crystal; space group; case; method; remark; result; experimental value
LaNiAuAl₅; Imm2, no. 44; -; r²SCAN; -; calculated energy gap including spin-orbit interaction 0.00 eV; -
Ba₂Rh₅Ga₄; Fmmm, no. 69; -; r²SCAN; -; "elastic stiffness C11 178 GPa; elastic stiffness C12 49.0 GPa; elastic stiffness C13 95.4 GPa; elastic stiffness C22 123 GPa; elastic stiffness C23 82.0 GPa; elastic stiffness C33 145 GPa"; -
Ca₄PdZn; P4/mmm, no. 123; -; LDA; -; calculated band gap 0.00 eV; -
YPS₄ (yttrium thiophosphate); I4₁/acd, no. 142; missing Y atom (v_Y), 8a site (0, 0.25, 0.38), most favorable growth conditions for the defect; r2SCAN with HSE06 band edges; further charges may be stable; "energy of formation for net charge +1 with the electron chemical potential at the VBM 0.93 eV; energy of formation for net charge 0 with the electron chemical potential at the VBM 2.47 eV; energy of formation for net charge -1 with the electron chemical potential at the VBM 3.33 eV; energy of formation for net charge -2 with the electron chemical potential at the VBM 4.84 eV; energy of formation for net charge -3 with the electron chemical potential at the VBM 6.39 eV"; -
Bi₂MoO₆; I4̄2m, no. 121; -; r²SCAN; -; calculated band gap 3.19 eV; Bi2MoO6 (Pca21): band gap 2.7 eV (approximate value)
AgAu₃In; C2/c, no. 15; -; r2SCAN-L; -; average DOS within approximately ±0.4 eV of the Fermi level 0.284 states/eV per atom; -
Pd(111) bonded to SrO(110) (rock salt structure); -; -; r2SCAN+rVV10; this method failed a lab check: a work of adhesion's change between two substrates; "interfacial cleavage energy 1.56 J m-2; metal–substrate work of adhesion Wa (not exceeding 2σ_metal) 1.56 J m-2; equilibrium wetting angle θeq 100 °"; -
Sc₂Pd₃; Cmcm, no. 63; -; r²SCAN; -; "spectral reflectance R(λ) at 450 nm 33 %; spectral reflectance R(λ) at 550 nm 38 %; spectral reflectance R(λ) at 633 nm 42 %; spectral reflectance R(λ) at 650 nm 43 %"; -
Ge₃Cl₅F; Cm, no. 8; -; r2SCAN+rVV10; -; "average Ge Bader charge 1.24 e; average Cl Bader charge -0.59 e; average F Bader charge -0.75 e"; -
Rb₃K₂CuSb₂; R3̄m, no. 166; -; r2SCAN+rVV10; -; "energy above the hull (EAH) 0.0 meV/atom; atomization energy per atom 2.25 eV atom⁻¹; ρ_calc 3.63 g/cm3; formation enthalpy with spin-orbit coupling -0.490 eV atom⁻¹"; -
amorphous As26Te50Se24; -; -; r2SCAN+rVV10; "a learned potential made the glass; this method failed its lab check; its conductivities tend to be low"; κAF(600 K) 0.132 W m-1 K-1; -
GdCuOTe; P4/nmm, no. 129; -; r²SCAN; -; total magnetic moment per atom 0.00 μB per atom; -
Nb₃P; I4̄, no. 82; -; r²SCAN; -; elastic stiffness C16 8.0 GPa; -
Pt₈In₂Bi; P4/mmm, no. 123; -; r²SCAN; metallic, and in good metals electrons carry most of the heat; "B/G 3.22; longitudinal sound velocity 3.91 km/s; shear wave velocity 1.83 km/s; vm 2.06 km/s; T_Debye 237 K; minimal lattice thermal conductivity (k_min) 0.63 W m-1 K-1"; -
RbKZnSn; P2₁/m, no. 11; +3.6% biaxial strain in (001), no Poisson relaxation; HSE06; without LO-TO splitting; ω_max(Γ) 221 cm-1; -
ordered Hf₀.₇₅Zr₀.₂₅O₂; I4̄2m, no. 121; missing O atom (v_O), Wyckoff 8i, at 0.25 0.25 0.35 in direct coordinates; DD-RSH-CAM; further charges may be stable; "E(0/2+) - E_VBM 5.25 eV; E_CBM - E(0/2+) 1.97 eV"; -
stannite copper cadmium tin sulfide; I4̄2m, no. 121; -; LDA; -; average volume per atom 20.1 Å³/atom; -
Ca₃Pd₄Sn₂P₂; P3̄m1, no. 164; -; r²SCAN; -; "unscreened intraband plasma energy 3.86 eV; unscreened plasma energy (minimum over polarisation directions) 0.91 eV; position of the lowest plasmon resonance 1.43 eV; transparency bandwidth above the plasmon resonance 0.00 eV; solar energy absorption of an opaque layer 50 %; T_vis of a 10 nm film 19 %"; -
Rb3NaV2O7; C2/m; -; r²SCAN; -; "energy above the hull (EAH) 0.0 meV/atom; atomization energy per atom 4.96 eV atom⁻¹; ρ_calc 3.60 g/cm3"; -
Cs2Hg3Sn2S8; P-1; holes; HSE06 + SOC; -; "maximum PF/τ at 300 K 7.6 ×10¹⁰ W/(m K² s); maximum PF/τ at 900 K 21 ×10¹⁰ W/(m K² s)"; -
CaRh₂Ge₂; I4/mmm, no. 139; -; r²SCAN; -; "ħΩ_p 4.3 eV; Fermi velocity vF (rms) 0.70 ×10⁶ m/s; Allen–Dynes logarithmically averaged phonon energy 17 meV; coupling-weighted RMS phonon energy 20 meV; λ⟨ω²⟩ 87 meV²; phonon energy ħω where cumulative λ(ω) reaches λ/2 18 meV"; -
Gd₃BiO₇; P1̄, no. 2; (001) surface, top layer half a layer of Bi, then 2 O, from the bulk band edges; HSE06; -; surface ionization energy 6.15 eV; -
Ti2Zn2C; R-3m; -; r²SCAN; -; ρ × λ (worst axis) 28.6 ×10⁻¹⁶ Ω m²; -
C2H4NaO6P; P2/c; -; r2SCAN+rVV10; -; "number of electrons in occupied 2p states per O atom 4.8; occupied O 2p band centre relative to the VBM -2.78 eV"; -